Simulation summary

| Compound | Symmetry | Theory | Formation energy [eV/atom] |
|---|---|---|---|
| tetragonal BaLa11Sb4Te8 | P4/mmm, no. 123 | r²SCAN+rVV10 | -1.8 |
| cubic (NH4)2NaInF6 | Fm-3m, no. 225 | r2SCAN | -1.6 |
| triclinic Ba3Cu2O5 | P-1, no. 2 | r2SCAN | -2.0 |
| monoclinic Ce3Pu2TaN6 | C2/m, no. 12 | r2SCAN | -1.6 |
| monoclinic Cu2PdF8 | P21/c, no. 14 | r2SCAN | -1.6 |
| trigonal Ag6SF2 | P-31m, no. 162 | r2SCAN | -0.5 |
| orthorhombic Hf3Cu4Si4 | Immm, no. 71 | PBEsol | -0.6 |
| tetragonal Na2HgSiS4 | I-42m, no. 121 | vdW-DF3-opt2 | -0.8 |